Simulation summary

Within r2SCAN, B2 N2 Si1 Zr4 (space group P-6m2, No. 187) is found to have a unit cell volume of 116.5 Å³ and a number of atoms in the cell of 9.

sodium bis(oxalato)borate (space group Cmcm, No. 63) was studied in r2SCAN, where its unit-cell volume equals 648.5 Å³ and its number of formula units Z equals 4.

Within HSE06, Ba4 O12 Ti3 Zr1 (space group R3m, No. 160) is found to have a volume of the conventional unit cell (hexagonal axes) of 803.4 Å³ and a number of formula units Z of 3.

Within r2SCAN, C1 Ge3 Si2 (space group Cm, No. 8) is found to have a volume of the conventional unit cell of 210.8 Å³ and a number of atoms in the cell of 12.